DFT results

compound; space group; theory; high-frequency dielectric constant; index of refraction (n); refractive index anisotropy (Δn); reflectance in the transparent region below the gap; electronic polarizability α_e [Å³ per formula unit]
Co2S3O12; R-3c; HSE06; 3.84; 1.96; 0.108; 0.105; 25.3